First-principles data

Crystal  Space group  Functional  Electric field gradient Vzz at Ca [×10²¹ V/m²]  Ca-site field-gradient asymmetry parameter  Ca quadrupolar coupling magnitude [MHz]  Ca NQR frequency ν_NQR (highest line) [MHz]  Electric field gradient Vzz at Ru [×10²¹ V/m²]  Ru-site field-gradient asymmetry parameter
Ca2RuPdN  P4/mmm  r²SCAN  -4.06  0.89  4.01  0.787  -19.0  0.00